B2 HfCo in Pm-3m by DFT-PBE (remark: in its own antiferromagnetic order) => net moment 0.00 μB/formula unit
tetragonal Sr3CoO4F in No. 140 by PBE+U => magnetic moment 0.00 μB per formula unit
Sc2InAl5 in P4/mmm by DFT-r2SCAN => net magnetic moment 0.00 μB/formula unit
triclinic MnAlO3 in No. 2 by DFT-PBE => magnetic moment 0.00 μB/formula unit